Simulation summary

Cd$_3$SeS$_2$ in Fdd2, No. 43, N-on-Se substitution (N$_\text{Se}$); HSE06 (remark: further charges may be stable); trap level E$_t$ − E$_v$ (0/-1): 0.43 eV; trap depth E$_c$ − E$_t$ (0/-1): 1.46 eV
LaSbS2Br2 in P21/c, F on S's site, site 4e at 0.16 0.07 0.81; DD-RSH-CAM; trap level E$_t$ − E$_v$ (+1/0): 1.88 eV; trap depth E$_c$ − E$_t$ (+1/0): 1.61 eV
SrCaTeSe in R3m, Te vacancy; r2SCAN+rVV10 with HSE06 band edges (remark: further charges may be stable); trap level E$_t$ − E$_v$ (+2/+1): 1.13 eV; trap depth E$_c$ − E$_t$ (+2/+1): 1.28 eV; trap level E$_t$ − E$_v$ (+1/0): 2.08 eV; trap depth E$_c$ − E$_t$ (+1/0): 0.33 eV
2H-tungsten disulfide, Fe at an interstitial site (Fe$_\text{i}$); r2SCAN+rVV10 with HSE06 band edges; trap level E$_t$ − E$_v$ (+1/0): 0.87 eV; trap depth E$_c$ − E$_t$ (+1/0): 0.70 eV; trap level E$_t$ − E$_v$ (0/-1): 1.37 eV; trap depth E$_c$ − E$_t$ (0/-1): 0.21 eV; trap level E$_t$ − E$_v$ (-1/-2): 1.46 eV; trap depth E$_c$ − E$_t$ (-1/-2): 0.11 eV
GaPSeS$_3$ in P1, No. 1, interstitial S (S$_\text{i}$); HSE06; trap level E$_t$ − E$_v$ (+2/0): 0.47 eV; trap depth E$_c$ − E$_t$ (+2/0): 2.66 eV
AgBi2Se3Cl in P21/m, Pb on Bi's site, site 2e at 0.19 0.25 0.93; HSE06; trap level E$_t$ − E$_v$ (0/-1): 0.00 eV; trap depth E$_c$ − E$_t$ (0/-1): 1.10 eV
Ag$_2$BeSnS$_4$ in I$\bar{4}$, No. 82, Sr-on-Ag substitution (Sr$_\text{Ag}$), at (0, 0, 0), Wyckoff 2a; r2SCAN with HSE06 band edges (remark: further charges may be stable); trap level E$_t$ − E$_v$ (+1/-1): 1.81 eV; trap depth E$_c$ − E$_t$ (+1/-1): 0.27 eV
Cd$_3$TeS$_2$ in Fdd2, No. 43, S on the Cd site (S$_\text{Cd}$), Wyck. 16b, frac. coords. 0.02 0.08 0.51; HSE06 (remark: further charges may be stable); trap level E$_t$ − E$_v$ (-1/-2): 1.49 eV; trap depth E$_c$ − E$_t$ (-1/-2): 0.18 eV
LaTa$_3$O$_9$ in Pnma, No. 62, La vacancy defect (Vac$_\text{La}$); r2SCAN with HSE06 band edges; trap level E$_t$ − E$_v$ (+1/-1): 1.08 eV; trap depth E$_c$ − E$_t$ (+1/-1): 3.21 eV; trap level E$_t$ − E$_v$ (-1/-3): 1.09 eV; trap depth E$_c$ − E$_t$ (-1/-3): 3.20 eV
BaZn$_3$Sn$_4$O$_{12}$ in Im$\bar{3}$, No. 204, Ba vacancy defect (Vac$_\text{Ba}$); r2SCAN with HSE06 band edges (remark: further charges may be stable); trap level E$_t$ − E$_v$ (-1/-2): 0.97 eV; trap depth E$_c$ − E$_t$ (-1/-2): 1.99 eV
monoclinic HfO2 in P21/c, S on O's site next to Y on Hf's site; HSE06 (remark: S_O–Y_Hf(+7) may not be converged; the host may rearrange around S_O–Y_Hf(+5); S_O–Y_Hf(+5) may not be converged; a level of S_O–Y_Hf may be missing); trap level E$_t$ − E$_v$ (+7/+5): 0.42 eV; trap depth E$_c$ − E$_t$ (+7/+5): 5.27 eV
Ga$_2$TeS$_2$ in I4$_1$md, No. 109, Te vacancy defect (Vac$_\text{Te}$); r2SCAN+rVV10 with HSE06 band edges (remark: further charges may be stable); trap level E$_t$ − E$_v$ (+2/0): 0.26 eV; trap depth E$_c$ − E$_t$ (+2/0): 2.76 eV; trap level E$_t$ − E$_v$ (0/-1): 1.71 eV; trap depth E$_c$ − E$_t$ (0/-1): 1.31 eV; trap level E$_t$ − E$_v$ (-1/-2): 2.11 eV; trap depth E$_c$ − E$_t$ (-1/-2): 0.90 eV